DFT results

Compound & Symmetry & Functional & Depth of the other spin channel's band edge below the valence band maximum [eV] & Energy of the other spin channel's band edge above the conduction band minimum [eV] \\
\hline
Tl₂CrUCl₈ & #2 & r²SCAN+U+rVV10 & 1.27 & 0.95 \\
NaSrPuCl₆ & #163 & r²SCAN+U & 1.75 & 1.67 \\